[r²SCAN+rVV10] monoclinic C5H4N2O5Pb (space group P21/c): shear modulus = 12.8 GPa, Young's modulus = 32.8 GPa, Poisson ratio = 0.28, density = 3.50 g/cm³, hydrostatic bulk modulus = 20.5 GPa, universal anisotropy index = 2.6
[r²SCAN with HSE06 band edges] Na3Sn2ClF6 (space group R-3c), Na vacancy, site 12c at 0 0 0.18, in the growth that favours it most: formation energy with Fermi level in mid gap = 0.72 eV
[r²SCAN+rVV10] Rb2CuBr3 (space group Pnma), (100) surface, ending in Rb over Br and Br: surface energy = 0.33 J/m2
[PET-OMat-S (machine-learned potential)] orthorhombic Al1 Sb2 Zr1 (space group Amm2): lowest optical phonon at the zone centre (negative if imaginary) = 68.99 cm⁻¹
[RPA+ on HSE06's orbitals] wurtzite AlN, H_i diffusion, -1 charge state (remark: this method missed its lab check): migration barrier (along [0 0 1]) = 1.88 eV
[r²SCAN+rVV10] NaSn(HPO4)F (space group Pnma): mean Bader basin volume (Na) = 8.0 Å³, mean Bader basin volume (Sn) = 26.4 Å³, mean Bader basin volume (H) = 1.5 Å³, mean Bader basin volume (P) = 2.8 Å³, mean Bader basin volume (O) = 15.2 Å³, mean Bader basin volume (F) = 14.5 Å³
[r²SCAN+rVV10] C9H7Cl2NO (space group P-1): electron density of states mass = 2.8 m_e, effective density of conduction states at 300 K = 1.2e+20 per cm³, distance to the next conduction band = 0.27 eV, hole mass = 5.0 m_e, hole density of states mass = 5.8 m_e, effective density of valence states at 300 K = 3.5e+20 per cm³
[r²SCAN with HSE06 band edges] orthorhombic C2 Ca1 O6 Sr1 (space group Pmc21), Ca_Sr, optimal growth conditions for forming the defect (remark: further charges may be stable): formation energy with Fermi level in mid gap = 0.15 eV
[r²SCAN+U shifted to the HSE06 gap] Y2MnCrO6 (space group P21/c): calculated onset above band gap = 0.23 eV, onset of direct absorption at 10 per μm = 3.51 eV, direct absorption at 589 nm = 0.00 per μm, efficiency of an ideal solar cell 0.5 μm thick by direct absorption = 6.4 %
[r2SCAN] orthorhombic B3 Cs1 O5 (space group P212121): vibrational free energy (50 K) = 116 meV/atom, vibrational free energy (100 K) = 113 meV/atom, vibrational free energy (200 K) = 104 meV/atom, vibrational free energy (298 K) = 90 meV/atom, vibrational free energy (600 K) = 19 meV/atom, vibrational free energy (1000 K) = -123 meV/atom
[r2SCAN] orthorhombic O3 Ti1 Tl2 (space group Pnma): electron Frohlich coupling = 1.52, electron polaron binding = 71 meV, electron polaron mass = 0.57 m_e, hole Frohlich coupling = 4.17, hole polaron binding = 204 meV, hole polaron mass = 9.1 m_e
[BEEF-vdW] cubic In2 Pd1 (space group Fm-3m): density of states within about 0.2 eV of the Fermi level = 0.414 states/eV per atom, mean Fermi velocity = 10.56 10⁵ m/s, shear modulus (Hill average) = 20.46 GPa, Young's modulus (Hill average) = 55.09 GPa, elastic constant C11 = 85.92 GPa, elastic constant C12 = 46.68 GPa
[r²SCAN+U] monoclinic O8 P2 Pu1 Rb3 (space group C2/m): mean Bader basin volume (Rb) = 25.3 Å³, mean Bader basin volume (Pu) = 18.9 Å³, mean Bader basin volume (P) = 2.8 Å³, mean Bader basin volume (O) = 17.0 Å³
[r2SCAN] tetragonal Pd3 Rh1 (space group I4/mmm): states at the Fermi level per eV per atom of its element (Rh 4d) = 1.16, states at the Fermi level per eV per atom of its element (Pd 4d) = 0.68
[r2SCAN] orthorhombic Ga3 Sn1 Sr2 (space group Fmmm): states at the Fermi level per eV per atom of its element (Sr 4d) = 0.32, states at the Fermi level per eV per atom of its element (Ga 4s) = 0.003, states at the Fermi level per eV per atom of its element (Ga 4p) = 0.18, states at the Fermi level per eV per atom of its element (Sn 5s) = 0.008, states at the Fermi level per eV per atom of its element (Sn 5p) = 0.18
[r²SCAN+U] monoclinic F6 Rb3 V1 (space group C2/m): mean spins with what they induce (V) = 2 μB
[r²SCAN + SOC] rhombohedral Ga1 Ge1 Se1 (space group R-3m), holes (remark: The undoped crystal's own electrons and holes change the coefficient by 10 μV/K or more up to 10¹⁸ per cm³ at 900 K, and the second set's often at heavier doping and lower temperature too. Those values hang on the gap, and on giving electrons and holes the same relaxation time. r2SCAN usually makes a gap too narrow. HSE06 gives these bands a gap of 0.98 eV): highest power factor over relaxation time (300 K) = 6.3 ×10¹⁰ W/(m K² s), highest power factor over relaxation time (600 K) = 16 ×10¹⁰ W/(m K² s), highest power factor over relaxation time (900 K) = 31 ×10¹⁰ W/(m K² s)
[r2SCAN] alpha-Ti3AlC2: highest phonon energy = 88 meV
[HSE06] monoclinic Bi2 O10 Te2 W1 (space group C2/c), Co_Te: transition level above valence band (+3/0) = 0.15 eV, transition level below conduction band (+3/0) = 3.76 eV, transition level above valence band (0/-1) = 0.41 eV, transition level below conduction band (0/-1) = 3.50 eV, transition level above valence band (-1/-2) = 1.72 eV, transition level below conduction band (-1/-2) = 2.18 eV
[LAK] Ba2ZrS4 (space group I4/mmm): formation energy = -2.22 eV/atom
[r²SCAN+rVV10] orthorhombic Bi3 In7 (space group Cmmm): mean Bader charge (In) = 0.10 e, mean Bader charge (Bi) = -0.24 e
[PBEsol] monoclinic Cs2 Ni1 Rh1 S4 (space group P2/c), uniaxial strain ∥ [010]: -3%: magnetic moment = 0.12 μB/atom
[r2SCAN] monoclinic Ag1 Ca2 Sc1 Te4 (space group P2/m): shear modulus (Hill average) = 23.52 GPa, Young's modulus (Hill average) = 60.60 GPa, Poisson's ratio (Hill average) = 0.288, longitudinal speed of sound in a polycrystal = 3.891 km/s, transverse speed of sound in a polycrystal = 2.123 km/s
[PBEsol] cubic Al3 Cu8 Hf1 Ti4 (space group Pm-3m): magnetic moment = 0.09 μB/atom
[r²SCANh] orthorhombic Pt35 S36 Si1 (space group Pmm2): density = 9.96 g/cm³
[PBEsol] rhombohedral Ca2 In1 Rh3 (space group R-3m): elastic constant C33 = 202.2 GPa, elastic constant C44 = 41.51 GPa, Poisson's ratio (Hill average) = 0.321, longitudinal speed of sound in a polycrystal = 4.858 km/s, transverse speed of sound in a polycrystal = 2.495 km/s, elastic Debye temperature = 313.4 K
[Boltzmann equation in r²SCAN] hexagonal delafossite CuScO2, temperature: 300: mean lattice thermal conductivity at 300 K by the Boltzmann equation in r2SCAN = 23.49 W/(m K), lattice thermal conductivity in its worst direction at 300 K by the Boltzmann equation in r2SCAN = 20.34 W/(m K), ratio of the best direction's lattice thermal conductivity to the worst's at 300 K by the Boltzmann equation in r2SCAN = 1.46, mean width of the phonons, as a share of their frequency, at 300 K by the Boltzmann equation in r2SCAN = 1.50 %, share of the lattice thermal conductivity that is tunnelling between modes at 300 K by the Boltzmann equation in r2SCAN = 1.00 %
[r2SCAN] tetragonal Au2 Hf2 In1 (space group P42/mnm): resistivity times mean free path along worst axis = 52.6 ×10⁻¹⁶ Ω m²
[r²SCAN+U] cubic Cr1 F6 Sr1 (space group Fm-3m): electron density of states mass = 5.4 m_e, effective density of conduction states at 300 K = 3.1e+20 per cm³, distance to the next conduction band of its spin = 2.79 eV, distance to the conduction bottom of the other spin = 1.50 eV, hole mass = 17 m_e, hole density of states mass = 14 m_e
[r²SCAN+rVV10] Be3SiSb2Te2 (space group P-4m2), temperature: 300: lattice thermal conductivity along c at 300 K by the Boltzmann equation in r2SCAN = 44.39 W/(m K)
[r²SCAN+rVV10] rhombohedral Cd4 Mg1 Se5 (space group R3m): mean on site force constant (Mg) = 93 N/m, mean on site force constant (Cd) = 92 N/m, mean on site force constant (Se) = 116 N/m
[r²SCAN+rVV10 with HSE06 band edges] BaO(100) covered by PdS2(001): valence offset (film less substrate) = 0.04 eV, conduction offset (film less substrate) = -2.28 eV